Computed values

Ti3Pt4 intermetallic [I4/mmm, no. 139], on the lattice of Ti3Cu4 | EAM (force field) (remark: doubtful: it relaxed to a cell whose proportions differ from the given one's by over 8%) | lowest optical phonon at the zone centre (negative if imaginary) 66.71 cm⁻¹
CdZn2O3 (cadmium zinc oxide) [I-4m2, no. 119], (100) slab, 6.6 Å film | r2SCAN+D4 | surface electron affinity 4.71 eV